Computed values

formula  space group  system  functional  remark  result
Bi2GeS4  R-3m  -  HSE06 with spin–orbit coupling  -  undoped Seebeck coefficient at 600 K -62 μV/K
double perovskite Cs2KBiBr6  -  -  PBEsol  -  average electron effective mass 0.48 m_0
SrGa4  I4/mmm  -  r2SCAN  -  real part of the dielectric function at 633 nm 3.0; Im(ε) at 633 nm 27
HfGeO4  I41/amd  -  r2SCAN  -  ΔEf -2.81 eV/atom
orthorhombic Fe7Ni5  Cmmm  -  PBEsol+DMFT at 600 K with a fixed double counting  -  DMFT magnetic-ion character of the band-edge states (lesser of the two edge values, 0 if there is no gap or a broad band defines it) 0.00 %; DMFT average long-lived local moment per Fe atom 2.07 μB
Li2La3Pb4  C2/m  -  r2SCAN  -  volume 28.5 A^3/atom
orthorhombic Sr3AgIn  Cmcm  -  r2SCAN  -  unscreened Drude ħω_p 3.10 eV; smallest principal value of unscreened ħω_p 2.72 eV; lowest plasmon energy 9.19 eV; plasmonic quality factor −ε1/ε2 at 633 nm 0.93; solar absorptance αs (opaque) 39 %; daylight transmittance of a 10 nm film 54 %
tetragonal TaMnNi6  P4/mmm  -  r2SCAN  -  volume 11.6 A^3/atom
Li3NiH6  C2/m  on the lattice of Li3RhH6  MS1  -  near-Fermi-level density of states (DOS, window half-width ≈ 0.2 eV) 0.265 states/eV per atom
Fm-3m YSb(100) on F-43m AlSb(100)  -  -  r2SCAN+rVV10  this method failed a lab check: work of separation  work of separation (WoS) 1.18 J m-2
rhombohedral Y6VO12  R-3  -  r2SCAN  has imaginary modes; may be too low, without LO-TO splitting  phonon cutoff frequency 690 cm⁻¹
rhombohedral InVF2  R-3m  -  r2SCAN+U+rVV10  -  real part of the dielectric function at 633 nm -7.8; Im(ε) at 633 nm 1.6